DFT results

Calculations on the CaSnO3/PbTiO3 heterojunction, (001) orientation, at the in-plane lattice constant of LSAT with a dielectric-dependent hybrid with spin–orbit coupling yield an Ev(CaSnO3) - Ev(PbTiO3) of -2.02 eV, a calculated energy gap of CaSnO3 of 5.33 eV and a calculated energy gap of PbTiO3 of 2.30 eV. With r2SCAN, we obtain for K2(O2)F2 in P21/c a shortest O–O bond length of 1.20 Å and a nearest-neighbour K–F distance of 2.61 Å. With PET-OMAD-S (machine-learned potential), we obtain for MgAs2O6 in P-31m, No. 162 (remark: without LO-TO splitting) a highest-frequency Γ mode without LO–TO splitting of 721 cm^-1. Calculations on TlC6OF5 in P-1, No. 2 with HSE06 yield a calculated direct gap Eg^dir of 3.76 eV, a bandgap calculated with spin–orbit coupling (SOC) of 3.54 eV and a calculated direct band gap with SOC of 3.68 eV.